Simulation summary

| Formula | Space group | Theory | Result |
|---|---|---|---|
| RbZnP3O9 | R32 | DFT-r2SCAN | average atomic basin volume of rubidium from Bader analysis 27.3 Å^3; average atomic basin volume of zinc from Bader analysis 8.4 Å^3; average atomic basin volume of phosphorus from Bader analysis 3.0 Å^3; average atomic basin volume of oxygen from Bader analysis 16.9 Å^3 |
| Sc5Si3 | I4/mcm | DFT-r2SCAN | average atomic basin volume of scandium from Bader analysis 13.1 Å^3; average atomic basin volume of silicon from Bader analysis 29.8 Å^3 |
| Sn2TaTi5 | P-4m2 | DFT-r2SCAN | average atomic basin volume of titanium from Bader analysis 13.7 Å^3; average atomic basin volume of tantalum from Bader analysis 23.0 Å^3; average atomic basin volume of tin from Bader analysis 27.2 Å^3 |
| Pr2WC2 | P42/mnm | DFT-r2SCAN | average atomic basin volume of praseodymium from Bader analysis 21.2 Å^3; average atomic basin volume of tungsten from Bader analysis 18.5 Å^3; average atomic basin volume of carbon from Bader analysis 14.4 Å^3 |
| Au2Pd5Pt5 | P-1 | DFT-r2SCAN | average atomic basin volume of palladium from Bader analysis 14.3 Å^3; average atomic basin volume of platinum from Bader analysis 16.4 Å^3; average atomic basin volume of gold from Bader analysis 16.1 Å^3 |
| Ba4CaLa3Te8 | R-3m | r2SCAN+rVV10 | average atomic basin volume of barium from Bader analysis 29.3 Å^3; average atomic basin volume of calcium from Bader analysis 15.4 Å^3; average atomic basin volume of lanthanum from Bader analysis 25.0 Å^3; average atomic basin volume of tellurium from Bader analysis 49.1 Å^3 |
| Li3Ru2O6 | C2/m | DFT-r2SCAN | average atomic basin volume of lithium from Bader analysis 2.9 Å^3; average atomic basin volume of ruthenium from Bader analysis 10.1 Å^3; average atomic basin volume of oxygen from Bader analysis 12.7 Å^3 |
| Zn2RhF8 | C2/m | DFT-r2SCAN | average atomic basin volume of zinc from Bader analysis 8.7 Å^3; average atomic basin volume of rhodium from Bader analysis 10.6 Å^3; average atomic basin volume of fluorine from Bader analysis 12.9 Å^3 |
| SiVZr | P4/nmm | DFT-r2SCAN | average atomic basin volume of zirconium from Bader analysis 15.3 Å^3; average atomic basin volume of vanadium from Bader analysis 12.1 Å^3; average atomic basin volume of silicon from Bader analysis 21.5 Å^3 |
| K2(HCO3)F·H2O | P21/m | DFT-r2SCAN | average atomic basin volume of potassium from Bader analysis 19.8 Å^3; average atomic basin volume of hydrogen from Bader analysis 1.6 Å^3; average atomic basin volume of carbon from Bader analysis 3.6 Å^3; average atomic basin volume of oxygen from Bader analysis 18.5 Å^3; average atomic basin volume of fluorine from Bader analysis 16.6 Å^3 |
| MnCr2O4 | Fd-3m | r2SCAN+U | average atomic basin volume of manganese from Bader analysis 11.8 Å^3; average atomic basin volume of chromium from Bader analysis 7.7 Å^3; average atomic basin volume of oxygen from Bader analysis 12.0 Å^3 |
| Gd3O12Sc5 | Ia-3d | DFT-r2SCAN | average atomic basin volume of gadolinium from Bader analysis 14.5 Å^3; average atomic basin volume of scandium from Bader analysis 9.2 Å^3; average atomic basin volume of oxygen from Bader analysis 14.7 Å^3 |
| AtO7Sr3 | Cm | DFT-r2SCAN | average atomic basin volume of strontium from Bader analysis 17.8 Å^3; average atomic basin volume of astatine from Bader analysis 11.5 Å^3; average atomic basin volume of oxygen from Bader analysis 16.3 Å^3 |
| C12H16N3O2 | C2/c | r2SCAN+rVV10 | average atomic basin volume of carbon from Bader analysis 9.0 Å^3; average atomic basin volume of hydrogen from Bader analysis 6.3 Å^3; average atomic basin volume of oxygen from Bader analysis 15.9 Å^3; average atomic basin volume of nitrogen from Bader analysis 11.7 Å^3 |
| IrRhTaV | I-4m2 | DFT-r2SCAN | average atomic basin volume of tantalum from Bader analysis 12.9 Å^3; average atomic basin volume of vanadium from Bader analysis 9.8 Å^3; average atomic basin volume of rhodium from Bader analysis 16.8 Å^3; average atomic basin volume of iridium from Bader analysis 19.9 Å^3 |
| Ca2Co12P7 | P-6 | DFT-r2SCAN | average atomic basin volume of calcium from Bader analysis 11.1 Å^3; average atomic basin volume of cobalt from Bader analysis 10.5 Å^3; average atomic basin volume of phosphorus from Bader analysis 14.2 Å^3 |